Computed values

With r²SCAN, we obtain for tetragonal GaSnGe$_2$ (I$\bar{4}$2d) a reflectance dip wavelength of 540 nm and a reflectivity at the dip of 28 %. Calculations on monoclinic Mg$_5$Ga$_5$Al$_2$ (C2/m) with r²SCAN yield a ρλ product along the least favorable axis of 12.4 ×10⁻¹⁶ Ω m². With r²SCAN, we obtain for TaO(AsO4) (P4/n) (at 300 K) a κ$_{lat}$ (a axis) of 11 W/m-K, a κ$_{ph}$ ∥ b of 11 W/m-K and a κ$_L$ along c of 9.4 W/m-K. With r²SCAN, we obtain for tetragonal BaAg$_2$PbF$_8$ (I$\bar{4}$) a hole eff. mass (ab plane) of 6.5 m0 and an effective mass of holes in the c direction of 12 m0.